α-AgGaO2 (R-3m) by r²SCAN+rVV10 => unit cell volume (hexagonal axes, Z = 3) 142.1 Å³
MnPd6Au2 (#12) by MACE-MPA-0 (machine-learned potential) => unit cell volume (18 atoms) 287.7 Å³
Ba2OSe (#129) by HSE06 => conventional cell volume (8 atoms) 235.7 Å³
MgPbCdSnTe4 (#10) by HSE06 => unit cell volume (8 atoms) 242.1 Å³, volume per atom 30.27 Å³
rock-salt BN by B1WC => unit-cell volume (Z = 4) 41.70 Å³
Sc2Pd3Au2 (#12) by r²SCAN => unit-cell volume 235.3 Å³, number of formula units Z 2, volume per atom 16.81 Å³
anti-K2NiF4-type Ca4Bi2O by r²SCAN+rVV10 => unit cell volume 365.3 Å³, number of atoms in the cell 14
Zr2O (#162) by SevenNet-0 (machine-learned potential) => unit cell volume (9 atoms) 148.8 Å³, volume per atom 16.53 Å³
Ba4Pb3O10 (#64) by r²SCAN => unit cell volume (Z = 4) 1129 Å³
rhombohedral Sb by r²SCAN => conventional cell volume (hexagonal axes, 6 atoms) 188.9 Å³
Hg2MgSSe2 (#156) by r²SCAN+SOC => volume of the conventional unit cell 324.6 Å³, number of atoms in the cell 12
MnCo3Si4 (#146) by r²SCAN => volume of the conventional unit cell (hexagonal axes, 24 atoms) 258.7 Å³, volume per atom 10.78 Å³
CaGdAgS3 (#15) by r²SCAN+rVV10 => volume of the unit cell 532.3 Å³, number of formula units Z 4
Sn2GeSi5 (#25) by rev-vdW-DF2 => cell volume V 193.0 Å³, number of formula units Z 1
COS (#160) by LDA => cell volume V (hexagonal axes, Z = 3) 160.0 Å³
LaSeCl (Pmmn) by rev-vdW-DF2 => cell volume 175.4 Å³, number of atoms in the cell 6
NaLi5F6 (P-3m1) by r²SCAN => volume of the conventional unit cell 103.3 Å³, number of formula units Z 1
stannite Cu2MnSnS4 by LDA => unit cell volume (16 atoms) 304.5 Å³, volume per atom 19.03 Å³
face-centered cubic Au by PET-OMAD-S (machine-learned potential) => unit-cell volume (4 atoms) 67.75 Å³
SrSnNb2O6 (#123) by LDA => cell volume V (10 atoms) 127.4 Å³
K3Ta2AsSe11 (#9) by vdW-DF3-opt2 => volume of the unit cell 1849 Å³, number of atoms in the cell 68, volume per atom 27.19 Å³
Ag2Nb4O11 (#12) by r²SCAN+rVV10 => volume of the unit cell 460.1 Å³, number of formula units Z 2
Ga5As4Sb (#119) by SevenNet-0 (machine-learned potential) => cell volume 497.8 Å³, number of formula units Z 2
WMoPt2 (#123) by LDA => unit cell volume 58.74 Å³, number of atoms in the cell 4
Mn2CoPd4 (#10) by r²SCAN => unit cell volume 401.8 Å³, number of atoms in the cell 28
Zn16SbP7N24 (Pm) by r²SCANh => unit-cell volume (48 atoms) 512.6 Å³, volume per atom 10.68 Å³
MgNb2Ir3 (#123) by HSE06 => unit cell volume (6 atoms) 92.70 Å³, volume per atom 15.45 Å³
Ba2PbHf3O9 (#123) by PBEsol => volume of the unit cell 213.6 Å³, number of atoms in the cell 15, volume per atom 14.24 Å³
V4CN (#12) by PET-OMat-S (machine-learned potential) => volume of the conventional unit cell 129.0 Å³, number of formula units Z 2, volume per atom 10.75 Å³
Ge2Si3 (#166) by GFN1-xTB (tight binding) => volume of the unit cell (hexagonal axes) 685.5 Å³, number of formula units Z 6, volume per atom 22.85 Å³
In2Ga4N3Sb3 (#156) by PET-OMat-S (machine-learned potential) => cell volume (12 atoms) 258.9 Å³
double perovskite Cs2NaScF6 by PBEsol => conventional cell volume (40 atoms) 679.8 Å³